At the Boltzmann equation in PET-OMat, on a structure that the potential relaxed and DFT didn't level, Ba3Gd4O9 [R3] (temperature: 300) shows a direction-averaged lattice thermal conductivity at 300 K from the phonon BTE with a machine-learning interatomic potential of 1.68 W m⁻¹ K⁻¹, an isotopically pure mean κL at 300 K (MLIP, BTE) of 1.68 W m⁻¹ K⁻¹, a MLIP-predicted mean relative line width of the phonon modes at 300 K from the Peierls-Boltzmann equation of 4.99 %, a proportion of lattice thermal conductivity due to interband phonon tunnelling at 300 K (Boltzmann transport, machine-learned interatomic potential) of 28.58 %, a 4ph share of the total scattering rate of heat-carrying phonons at 300 K (phonon BTE with an ML potential) of 10.3 % and a thermal-conductivity-weighted median phonon mean free path at 300 K from the BTE with a machine-learning interatomic potential of 12.1 nm.